r2SCAN+rVV10 shifted to the HSE06 gap predicts that Cs2Au2PaTe4 (space group C2/m) has an onset of direct absorption at 10 per μm of 2.60 eV and an efficiency of an ideal solar cell 0.5 μm thick by direct absorption of 19.7 %.
r2SCAN shifted to the HSE06 gap predicts that Be4B6O12Se (space group I-43m) has an onset of direct absorption at 10 per μm of 8.68 eV, a direct absorption at 589 nm of 0.00 per μm and an efficiency of an ideal solar cell 0.5 μm thick by direct absorption of 0.0 %.
r2SCAN+U shifted to the HSE06 gap gives Rb2CaVF6 (space group Fm-3m) an onset of direct absorption at 10 per μm of 5.91 eV, a direct absorption at 589 nm of 0.00 per μm and an efficiency of an ideal solar cell 0.5 μm thick by direct absorption of 0.0 %.
r2SCAN+rVV10 shifted to the HSE06 gap predicts that NiPS4 (space group P-1) has an onset of direct absorption at 10 per μm of 1.66 eV and an efficiency of an ideal solar cell 0.5 μm thick by direct absorption of 29.4 %.
r2SCAN shifted to the HSE06 gap gives K2ClF6 (space group C2/m) an onset of direct absorption at 10 per μm of 1.93 eV.
r2SCAN shifted to the HSE06 gap predicts that IrFr3H6 (space group Fm-3m) has an onset of direct absorption at 10 per μm of 4.81 eV, a direct absorption at 589 nm of 0.00 per μm and an efficiency of an ideal solar cell 0.5 μm thick by direct absorption of 0.0 %.
r2SCAN+rVV10 shifted to the HSE06 gap gives ZrBiCl2 (space group P-1) an onset of direct absorption at 10 per μm of 1.38 eV and an efficiency of an ideal solar cell 0.5 μm thick by direct absorption of 22.8 %.
r2SCAN+rVV10 shifted to the HSE06 gap predicts that DyKCs2Cl6 (space group Fm-3m) has an onset of direct absorption at 10 per μm of 6.92 eV, a direct absorption at 589 nm of 0.00 per μm and an efficiency of an ideal solar cell 0.5 μm thick by direct absorption of 0.0 %.